First-principles data

Compound & Symmetry & System & Functional & Result \\
\hline
monoclinic copper metaborate (CuB2O4) & Pc & - & r2SCAN+U & G-modulus 114 GPa; Young's modulus E 286 GPa \\
trigonal Sn2Sb2Te5 & P-3m1 & 119Sn Mössbauer spectrum & r2SCAN+rVV10 & Sn Mössbauer isomer shift with respect to CaSnO3 or SnO2 3.03 mm/s; Mössbauer quadrupole splitting of tin 0.39 mm/s; tin electric field gradient (Vzz) -4.66 ×10²¹ V/m²; quadrupole asymmetry parameter for tin 0.00 \\
tetragonal V3W3N4 & P4mm & neutral nitrogen vacancy (site 3 of 4), supercell of 40 atoms & r2SCAN & average DOS within approximately ±0.4 eV of the Fermi level 0.487 states/eV per atom \\
La2Cu3Ga4Al & P-4m2 & - & r2SCAN & second-order elastic constant C11 169 GPa; second-order elastic constant C12 31.4 GPa; second-order elastic constant C13 71.1 GPa; second-order elastic constant C33 136 GPa; second-order elastic constant C44 63.6 GPa; second-order elastic constant C66 41.5 GPa \\